Calculated properties

Compound & Space group & Functional & Result \\
\hline
MgInGa & P-62m & r²SCAN & unit cell volume (9 atoms) 192.7 Å³ \\
PdSi$_{3}$P$_{2}$ & P1 & r²SCAN & unit cell volume (12 atoms) 206.4 Å³ \\
ZrAgZn$_{2}$ & F-43m & HISS & unit cell volume 272.0 Å³; number of atoms in the cell 16 \\
VPt$_{2}$Se$_{4}$Te$_{2}$ & C2/m & PBE+D3(BJ) & unit cell volume (18 atoms) 389.0 Å³ \\